We ran DFT-PBEsol on kotulskite (PdTe) in P63/mmc and found that its min. optical phonon freq. at Γ (imag. as negative) is 76.27 cm⁻¹.
When ordered K0.5Na0.5AgSe in P-3m1 is calculated with PET-MAD-S 1.6 (machine-learned potential), the min. optical phonon freq. at Γ (imag. as negative) is 44.02 cm⁻¹.
We ran DFT-r2SCAN on Ba2 Ga1 Nb1 O6 in Fm-3m and found that its min. optical phonon freq. at Γ (imag. as negative) is 130.9 cm⁻¹, its relative permittivity εr (electronic contribution, averaged over directions) is 4.712, its static refractive index n(0) averaged over directions is 2.171 and its birefringence Δn (ne − no) is 0.000.
We ran DFT-r2SCAN on Br1 Cl5 Cs2 Pb1 in I4mm and found that its min. optical phonon freq. at Γ (imag. as negative) is 40.06 cm⁻¹, its relative permittivity εr (electronic contribution, averaged over directions) is 3.114 and its static refractive index n(0) averaged over directions is 1.764.
When As1 In3 N2 in P3m1 is calculated with PET-OMAD-S (machine-learned potential), the min. optical phonon freq. at Γ (imag. as negative) is 44.16 cm⁻¹.
We ran DFT-PBEsol on Rb2AuAgSe2 in C2/m and found that its min. optical phonon freq. at Γ (imag. as negative) is 19.41 cm⁻¹, its relative permittivity εr (electronic contribution, averaged over directions) is 4.862 and its static refractive index n(0) averaged over directions is 2.205.
We ran DFT-PBEsol on Al4 As1 N1 P2 in P-4m2 (fixed Ga4NP2As cell) and found that its min. optical phonon freq. at Γ (imag. as negative) is 84.89 cm⁻¹.
When Ag1 Cu1 In4 in P4/mmm is calculated with MACE-MPA-0 (machine-learned potential), the min. optical phonon freq. at Γ (imag. as negative) is 55.13 cm⁻¹.